| crystal | space group | case | functional | remark | result | measured |
|---|---|---|---|---|---|---|
| RaAg6Se4 | I4/mmm | - | HSE06 hybrid DFT | - | theoretical band gap 0.16 eV | - |
| CuAlCl4 | P-42c | Ni on Cu's site, in the growth that favours it most | r²SCAN with HSE06 band edges | - | formation energy with Fermi level in mid gap 1.44 eV | - |
| tetragonal LaOCl(001) with a tetragonal HfSiS(001) overlayer | - | - | r²SCAN+rVV10 with HSE06 band edges | this method failed a lab check: a barrier's change between two metals on one substrate | electron barrier 2.46 eV; hole barrier 3.14 eV | - |
| B1 PuSb | - | +2.25% (001) biaxial strain, out-of-plane dimension fixed | mBEEF | - | density of states within about 0.2 eV of the Fermi level 3.305 states/eV per atom; mean Fermi velocity 0.802 10⁵ m/s; spin polarisation near the Fermi level 95.71 %; largest spin moment on one atom 5.213 μB; energy relative to the unstrained cell 13.26 meV/atom; mean in-plane stress, positive in tension 2.970 GPa | unstrained PuSb (NaCl type, Fm-3m): ordered moment 0.75 μB (for Pu, ferromagnetic phase) |
| Rh6BSb2 | C2/m | - | r2SCAN meta-GGA | - | quadrupole coupling size (Sb) 79.7 MHz; highest NQR line (Sb) 23.7 MHz | - |
| Pt8Ga2Si | C2/m | - | r2SCAN meta-GGA | - | reflectance (450 nm) 54 %; reflectance (550 nm) 58 %; reflectance (633 nm) 58 %; reflectance (650 nm) 58 % | - |
| Ca2Pd3Ge | R-3m | (10-11) face, Pd-terminated, with Ca beneath and, on the other side, Ca-terminated, with Pd2Ge beneath | r2SCAN meta-GGA | - | mean surface energy 1.12 J/m²; mean tensile surface stress averaged over directions 2.1 N/m | - |
| GdGa2 | P6/mmm | +3% strain applied along the [1-100] axis | DFT (PBEsol) | - | density of states within about 0.2 eV of the Fermi level 0.562 states/eV per atom; mean Fermi velocity 4.799 10⁵ m/s; spin polarisation near the Fermi level -25.31 %; largest spin moment on one atom 6.848 μB; energy relative to the unstrained cell 8.519 meV/atom; uniaxial stress, positive in tension 4.141 GPa | - |
| Y2GaTe | Cmcm | (001) face, 8.2 Å thin film | DFT (PBEsol) | - | work function 3.32 eV | - |
| tetragonal GeO2(100) on cubic PbS(100) | - | - | r²SCAN+rVV10 with HSE06 band edges | - | valence offset (film less substrate) -3.68 eV | - |
| Li4Y3BiSe8 | R-3m | - | r2SCAN meta-GGA | - | energy above hull 4 meV/atom; cohesive energy 4.25 eV/atom; density 5.01 g/cm³; formation energy with spin-orbit coupling -1.650 eV/atom | - |
| KBe4SbO7 | P63mc | - | r2SCAN meta-GGA | - | field gradient Vzz (K) 0.033 ×10²¹ V/m²; field gradient's asymmetry (K) 0.00; quadrupole coupling size (K) 0.048 MHz; highest NQR line (K) 0.024 MHz; field gradient Vzz (Sb) -0.28 ×10²¹ V/m²; field gradient's asymmetry (Sb) 0.00 | - |
| Cs2CeCl6 | P-3m1 | - | r²SCAN+SOC | - | undoped Seebeck coefficient with scattering by density of states (900 K) 1089 μV/K | - |
| TaW3Cu2 | Cmmm | - | DFT-LDA | - | volume 14.4 Å³ per atom | - |
| BaAu2SiS4 | I222 | electrons | HSE06+SOC | - | highest power factor over relaxation time (with a coefficient of at least 100 microvolt per K, 300 K) 2.4 ×10¹⁰ W/(m K² s); highest power factor over relaxation time (with a coefficient of at least 100 microvolt per K, 600 K) 6.6 ×10¹⁰ W/(m K² s); highest power factor over relaxation time (with a coefficient of at least 100 microvolt per K, 900 K) 15 ×10¹⁰ W/(m K² s) | - |
| HfRh4Zn3 | P4/mmm | - | r2SCAN meta-GGA | - | colour CIELAB (L*) 77; colour CIELAB (a*) -2; colour CIELAB (b*) 1; colour CIELAB (C*) 2 | - |
| FeNbTe3 | P21/m | at 600 K | r²SCAN+rVV10 | - | cubic forces at classical thermal displacements percent of harmonic 27; four phonon percent of heat carrying phonons scattering 7; tunnelling percent of conductivity 4 | - |
| AgGaCr4S8 | F-43m | - | r2SCAN meta-GGA | - | mean on site force constant (Ag) 84 N/m; mean on site force constant (Ga) 147 N/m; mean on site force constant (Cr) 191 N/m; mean on site force constant (S) 157 N/m | - |
| Zn2SnSe4 | I-42m | neutral Se vacancy, 35-atom cell, from the pure elements | DFT (PBEsol) | - | formation energy 1.71 eV | - |
| KNaCdSe2 | I-4m2 | with the lattice vectors of KNaCdTe2 | r2SCAN meta-GGA | - | mean distance to the nearest neighbour 3.060 Å; mean distance from the Se site to its 4 nearest neighbours 2.814 Å | - |
| YBO3 | Cmcm | - | HSE06 hybrid DFT | - | electronic permittivity 3.20; refractive index 1.79; birefringence 0.020; reflectance below the gap 0.080; electronic polarisability 5.51 Å³ per formula unit | - |
| AuBr3 | P21/c | on the lattice of AuCl3 | GW (G₀W₀@r²SCAN) | - | theoretical band gap 1.34 eV | - |
| Ta2FePtSn2 | I-42d | As_Sn defect | r²SCAN with HSE06 band edges | further charges may be stable | transition level above valence band (+1/0) 1.40 eV; transition level below conduction band (+1/0) 0.01 eV | - |
| Ba2RuAlO6 | Fm-3m | - | HSE06 hybrid DFT | not the ground state | magnetic moment 0.30 μB per atom | - |
| orthorhombic Pt3Si | - | - | r²SCAN+SOC | The undoped crystal's own electrons and holes change the coefficient by 10 μV/K or more up to 10²¹ per cm³ at 300 K, up to 10²¹ at 600 K and up to 10²¹ at 900 K, and the second set's often at heavier doping and lower temperature too. Those values hang on the overlap, and on giving electrons and holes the same relaxation time | undoped carriers of each sign (300 K) 8.6e+20 per cm³; undoped carriers of each sign (600 K) 9.9e+20 per cm³; undoped carriers of each sign (900 K) 1.2e+21 per cm³ | - |
| C7H5MnNO5 | P21/c | - | r²SCAN+rVV10 | - | elastic constant (C11) 43.7 GPa; elastic constant (C12) 14.5 GPa; elastic constant (C13) 16.8 GPa; elastic constant (C22) 84.7 GPa; elastic constant (C23) 41.1 GPa; elastic constant (C33) 60.7 GPa | - |
| LiAgBr2 | P3m1 | - | r²SCAN+rVV10 shifted to the HSE06 gap | - | refractive index at 589 nm (across c) 1.85; refractive index at 589 nm (along c) 1.88 | - |
| Ni3ZnB | P63/mmc | - | r2SCAN meta-GGA | - | field gradient Vzz (Ni) -1.03 ×10²¹ V/m²; field gradient's asymmetry (Ni) 0.17; quadrupole coupling size (Ni) 4.04 MHz; highest NQR line (Ni) 2.03 MHz; field gradient Vzz (Zn) -3.00 ×10²¹ V/m²; field gradient's asymmetry (Zn) 0.00 | - |
| Tl5LaCl8 | I-4 | - | r²SCAN+rVV10 shifted to the HSE06 gap | - | refractive index at long wavelengths 2.08; electronic permittivity 4.33; refractive index at 589 nm 2.15; birefringence at long wavelengths 0.002; birefringence at 589 nm 0.002; Abbe number 22 | - |
| HfRh2Cu | P4/mmm | - | HSE06 hybrid DFT | - | elastic constant C13 169.3 GPa; elastic constant C33 291.5 GPa; elastic constant C44 111.6 GPa; Poisson's ratio (Hill average) 0.304; longitudinal speed of sound in a polycrystal 5.064 km/s; transverse speed of sound in a polycrystal 2.687 km/s | - |
| V2FeRh | P4/mmm | - | r2SCAN meta-GGA | - | wavelength (dip in reflectance) 490 nm; reflectance (dip in reflectance) 51 % | - |
| VFeSi | Amm2 | - | r2SCAN meta-GGA | - | bulk modulus 181 GPa | - |